Compound & Symmetry & System & Theory & Volume per atom [Å^3/atom] \\
\hline
Ir5Au & Cmmm & +1% biaxial strain in the (100) plane & CHGNet 0.3.0 (machine-learned potential) & 15.3 \\
CrWV2Ta2 & P4mm, #99 & - & vdW-DF3-opt2 & 14.8 \\
Ir3CuGa6 & P3m1 & - & DFT (r2SCAN) & 15.6 \\
ordered Ni2Cu2Al0.5In2.5 & Amm2, #38 & - & DFT (r2SCAN) & 14.6 \\